At the PET-OMat-S+D3(BJ) (machine-learned potential) level, LaF3 (P63/m) shows a conventional cell volume of 131.3 Å³ and a number of formula units Z of 2.
According to DFT (PBEsol), Ba3Bi2P4 (#15) has a volume of the conventional unit cell of 1128 Å³ and a number of atoms in the cell of 36.
According to r²SCAN+rVV10, HfTe (#166) has a unit cell volume (hexagonal axes, Z = 6) of 327.2 Å³.
According to DFT (r2SCAN), ZrSi2Ge (I4/mmm) has a cell volume of 133.3 Å³ and a number of formula units Z of 2.